Simulation summary

[r²SCAN+rVV10] Cr₂MnAs₂ in No. 44: E_form = -0.26 eV atom⁻¹
[r²SCAN] VCoRhPt in No. 47: stiffness coefficient c44 = 190 GPa, stiffness coefficient c55 = 166 GPa, stiffness coefficient c66 = 147 GPa